First-principles data

Formula	Space group	Theory	Result
Gd-Ir-Pt compound GdIr3Pt2	Cmmm	DFT-HSE06	unit cell volume (Z = 2) 208.6 Å³
HfZrO2	P321	DFT-HSE06	unit cell volume 150.7 Å³; number of atoms in the cell 12
HfNb2Te6 (hafnium niobium telluride)	P-31m	DFT (LDA)	unit cell volume (Z = 1) 230.7 Å³
GeS2	P4_2/mnm	DFT-PBEsol	cell volume V (Z = 2) 116.9 Å³
Li2SrTa2O7 (lithium strontium tantalum oxide)	I4/mmm	DFT-r2SCAN	unit cell volume 283.2 Å³; number of atoms in the cell 24; volume per atom 11.80 Å³
CrWMo2O12 (chromium tungsten molybdenum oxide)	P4	DFT-PBEsol	conventional cell volume (16 atoms) 210.5 Å³; volume per atom 13.16 Å³
In2PAs	Pmn21	PBEsol+D3(BJ)	unit cell volume (8 atoms) 206.8 Å³; volume per atom 25.85 Å³
BiAlO3	C2/m	DFT-PBE	cell volume V 260.0 Å³; number of formula units Z 4
ordered In0.5Sc0.5N	Pna2_1	PET-MAD-S 1.6+D3(BJ) (machine-learned potential)	unit-cell volume 236.8 Å³; number of atoms in the cell 16
Ba2MgAsP	C2/m	DFT-r2SCAN	cell volume (Z = 4) 621.2 Å³; volume per atom 31.06 Å³
KPt2S3 (potassium platinum sulfide)	R-3m	DFT-PBEsol	unit cell volume (hexagonal axes) 821.6 Å³; number of atoms in the cell 36
Cr-Rh compound CrRh	P4/mmm	DFT-HSE06	volume of the conventional unit cell 24.78 Å³; number of formula units Z 1; volume per atom 12.39 Å³
Cr6O (chromium oxide)	P-31m	DFT-r2SCAN	unit-cell volume (Z = 1) 75.27 Å³
La2CF	R-3m	DFT-r2SCAN	cell volume (hexagonal axes) 235.2 Å³; number of formula units Z 3; volume per atom 19.60 Å³
Zr2NSe	R-3m	DFT (LDA)	cell volume V (hexagonal axes) 186.6 Å³; number of atoms in the cell 12
Pr2Ir3Ge5 (praseodymium iridium germanide)	Ibam	DFT-r2SCAN	unit-cell volume 746.8 Å³; number of atoms in the cell 40